* Co4PtRh3 (R3m, rhombohedral), at 10 GPa: DFT-PBEsol net magnetic moment μ 0.92 μ_B/atom
* Fe2NbIn (Fm-3m, cubic): r2SCAN+rVV10 net magnetic moment μ 0.00 μ_B/atom
* Cu3InTe4 (P-4m2): r2SCAN+rVV10 net magnetic moment μ 0.00 μ_B/atom
* EuWF6 (C2/m): r2SCAN+U net magnetic moment μ 0.00 μ_B/atom
* Hf7P4 (C2/m, monoclinic): DFT (r2SCAN) net magnetic moment μ 0.04 μ_B/atom
* GdThTe4 (Imm2, orthorhombic): r2SCAN+rVV10 net magnetic moment μ 0.00 μ_B/atom
* CuInSeS (Cc, monoclinic): DFT (r2SCAN) net magnetic moment μ 0.00 μ_B/atom
* Ta2CrGe3C6 (P3m1): DFT-PBEsol net magnetic moment μ 0.13 μ_B/atom
* MnFeGa (Pnma, orthorhombic): hybrid DFT (HSE06) net magnetic moment μ 2.16 μ_B/atom
* B2 LaZn: DFT (r2SCAN) net magnetic moment μ 0.00 μ_B/atom
* Ba2FePbF6 (P4/mmm, tetragonal): DFT-PBEsol net magnetic moment μ 0.25 μ_B/atom
* MgSc2S4 (Imma, orthorhombic): DFT (r2SCAN) net magnetic moment μ 0.00 μ_B/atom
* PdCo2PtGe2 (Amm2, orthorhombic), at 4.5 GPa: DFT-PBEsol net magnetic moment μ 0.00 μ_B/atom
* Sb2S3 (P21/c): r2SCAN+rVV10 net magnetic moment μ 0.00 μ_B/atom
* Tl2CrF5 (P4/mmm, tetragonal): r2SCAN+U net magnetic moment μ 0.00 μ_B/atom
* Sc4Ir7Si6 (Im-3m, cubic): DFT (r2SCAN) net magnetic moment μ 0.00 μ_B/atom
* Rb4Ce3InS8 (R-3m, rhombohedral): r2SCAN+rVV10 net magnetic moment μ 0.18 μ_B/atom
* Na3UO4 (P2/c, monoclinic): r2SCAN+U net magnetic moment μ 0.00 μ_B/atom
* Mn3NiPt4 (Cmmm, orthorhombic): DFT (r2SCAN) net magnetic moment μ 0.66 μ_B/atom
* MnPSe3 (R-3, rhombohedral): optB86b-vdW (remark: in its own antiferromagnetic order) net magnetic moment μ 0.00 μ_B/atom
* Li4AlRuO6 (C2, monoclinic): DFT (r2SCAN) net magnetic moment μ 0.00 μ_B/atom
* PdGeO4 (P2/m): DFT (r2SCAN) net magnetic moment μ 0.00 μ_B/atom
* In2Pa2Se5 (Cmce, orthorhombic): r2SCAN+rVV10 net magnetic moment μ 0.00 μ_B/atom
* Pb3SeS2 (I4/mmm): DFT (r2SCAN) net magnetic moment μ 0.00 μ_B/atom